First-principles data

According to r2SCAN meta-GGA, Ti2CoCu [#123] has a unit cell volume of 55.60 Å³ and a number of formula units Z of 1. According to rev-vdW-DF2, Ag2GeS3 [#36] has a unit cell volume (24 atoms) of 537.8 Å³. According to DFT-LDA, Si2Te3S [#8] has a unit cell volume of 369.4 Å³ and a number of formula units Z of 2. At the r2SCAN meta-GGA level, Sr2HfTiO6 [Amm2] shows a unit cell volume (20 atoms) of 261.1 Å³. According to r2SCAN meta-GGA, Sc2Ta3TiFe6 [#107] has a unit cell volume (Z = 2) of 341.7 Å³. At the r2SCAN meta-GGA level, Ba4SrTa4O15 [P-3m1] shows a unit cell volume (Z = 1) of 342.0 Å³. According to r2SCAN meta-GGA, La8Pd5Au [#82] has a unit cell volume of 785.4 Å³, a number of atoms in the cell of 28 and a volume per atom of 28.05 Å³. According to GGA-PBE, Pr2Mn3Sn5 [#72] has a unit cell volume (40 atoms) of 920.4 Å³ and a volume per atom of 23.01 Å³. According to vdW-DF2, α-CoI2 [P-3m1] has a unit cell volume of 103.1 Å³ and a number of atoms in the cell of 3. At the PET-OMAD-S (machine-learned potential) level, SnGeN2 [#46] shows a unit cell volume (16 atoms) of 221.0 Å³. According to r2SCAN meta-GGA, In4GaN5 [#160] has a unit cell volume (hexagonal axes, 30 atoms) of 444.4 Å³. According to r2SCAN meta-GGA, Na2Pr4O2Cl9 [#11] has a unit cell volume of 848.3 Å³ and a number of formula units Z of 2.